Computed values

crystal & space group & case & theory & remark & result & observed \\
\hline
Cs$_2$O$_5$Os & Fmm2, No. 42 & - & r2SCAN with the gap of HSE06, with independent particles & - & Im(ñ) of the film at 193 nm 0.42; 193 nm refractive index (RI) of the film 1.70; thickness needed to block 193 nm light to OD 3 254 nm & - \\
C$_7$H$_4$O$_2$SZn & C2/c, No. 15 & - & r2SCAN+rVV10 & - & elastic constant C$_{44}$ 5.3 GPa; elastic constant C$_{55}$ 2.0 GPa; elastic constant C$_{66}$ 2.3 GPa; elastic constant C$_{15}$ -2.3 GPa; elastic constant C$_{25}$ 0.0 GPa; elastic constant C$_{35}$ 3.2 GPa & - \\
zinc metasilicate (ZnSiO$_3$) & Ibam, No. 72 & - & r²SCAN & - & ΔE$_f$ -2.45 eV/atom & ZnSiO3 (phase not stated): formation enthalpy = -1260 kJ/mol (298 K) \\
Mg2TiGeO6 & R3 & - & r²SCAN & - & longitudinal sound speed in the polycrystalline material 8.469 km s⁻¹; shear sound speed (polycrystalline) 4.726 km s⁻¹; Debye characteristic temperature from elastic data 728.0 K & - \\
higher manganese silicide Mn$_4$Si$_7$ & - & - & HSE & - & calculated band gap E$_g$ 0.61 eV & band gap = 0.6 eV (from intrinsic conduction above 500 C, compositions MnSi1.73 to MnSi1.75) \\
Cr$_{12}$Ga$_2$Se$_{24}$Zn$_3$ & I-4m2, No. 119 & - & r²SCAN & - & distance to the convex hull 1 meV per atom; E$_{coh}$ per atom 3.59 eV/atom; crystal density 5.42 g cm⁻³ & - \\
ordered Mg$_{0.1875}$Zn$_{0.8125}$ & Amm2, No. 38 & - & r²SCAN & - & unscreened free-electron (Drude) plasma energy 8.46 eV; energy of the lowest-lying plasmon 12.01 eV; localized surface plasmon resonance quality factor −ε$_1$/ε$_2$ at 633 nm 3.3; solar absorptance of an opaque sample 10 %; luminous transmittance T$_{lum}$ for a 10 nm thin film 20 %; energy width ΔE of the hyperbolic window 0.00 eV & - \\
Ag$_4$Sr$_2$Zn$_3$ & Fmmm, No. 69 & - & r²SCAN & - & density of states at the Fermi level 0.43 per eV per atom & - \\
Ga$_2$HgLi$_8$ & R-3m, No. 166 & - & r²SCAN & - & ε$_2$ at 3 eV excluding the intraband (Drude) term 3.9; ε$_2$ at 5 eV excluding the intraband (Drude) term 3.5 & - \\
MnCo7 & Fm-3m & - & r²SCAN & - & d(log moment)/d(log volume) 0.42; inverse volume compressibility 196 GPa & - \\
ferrous carbonate (FeCO$_3$) & C2/c, No. 15 & for T = 300 K & r2SCAN+U & - & a-axis lattice thermal conductivity 7.8 W/mK; phonon thermal conductivity along b 7.2 W/mK; c-axis lattice thermal conductivity 7.3 W/mK & FeCO3 (siderite, R-3c): thermal conductivity = 3 W/(m K) (polycrystal, 298 K) \\
Fe9Ga2Ge3Te8 & P-6m2 & - & r²SCAN & - & bulk modulus B$_0$ 32 GPa & - \\
Rh2O3(II)-type indium sesquioxide & - & shear strain of +3.6% between the [001] and [010] directions & r²SCAN & - & total energy per atom referenced to zero strain 3.201 meV per atom; shear stress 2.291 GPa & - \\
Au$_6$Co$_9$O$_{20}$ & R-3m, No. 166 & - & r2SCAN+U & - & ΔE$_f$ -0.78 eV/atom & - \\
SrCaPt2Zn2 & P-3m1 & - & r²SCAN & - & Pt–Zn nearest-neighbor distance 2.52 Å; Ca–Zn nearest-neighbor distance 3.10 Å; Sr–Pt nearest-neighbor distance 3.32 Å & - \\
amorphous Si80Ca20 oxide & - & - & r2SCAN+rVV10 & a learned potential made the glass; this method failed its lab check; its conductivities tend to be low & Allen-Feldman thermal conductivity at 300 K 0.840 W/mK; thermal diffusivity α at 300 K 0.472 mm²/s & - \\
C$_7$H$_4$FO$_5$PZn$_2$ & P2$_1$/c, No. 14 & - & HSE & - & calculated direct gap E$_g$^dir 4.67 eV; calculated band gap in the presence of spin-orbit coupling 4.67 eV & - \\
rhombohedral PdCoO$_2$(0001)/trigonal CdAs$_2$O$_6$(10-12) stack & - & - & r2SCAN+rVV10 & this method failed a lab check: work of separation & interface separation energy 2.33 J m⁻² & - \\
Ca$_2$CdTe$_3$ & P-3m1, No. 164 & - & GGA-PBEsol & doubtful: two programs disagree under PBEsol & optical birefringence (extraordinary minus ordinary) -0.050 & - \\
CaCl$_6$Hf & R-3, No. 148 & - & PET-OMat-S (machine-learned potential) & - & bulk modulus B$_0$ 13 GPa & - \\
Cr$_3$Cu$_2$S$_8$Ta & R-3m, No. 166 & - & r²SCAN & not the ground state & lattice parameter a 7.085 Å; cell parameter along the c axis 16.98 Å; crystal density 4.862 g cm⁻³; average distance from each atom to its closest neighbor 2.304 Å & - \\
MoGe2 & P6222 & on the lattice of TaGe2 & r²SCAN & - & average distance from each atom to its closest neighbor 2.668 Å; ⟨d⟩ from the Mo site to its 10 NNs 2.788 Å & - \\
AgScTe$_2$ & R3m, No. 160 & - & r2SCAN and r2SCAN+rVV10 & - & ω$_{LO}$,max 259 cm⁻¹ & - \\
perovskite O$_3$PbRu & Pnma, No. 62 & - & r²SCAN & - & net magnetization 0.40 μ_B/atom & - \\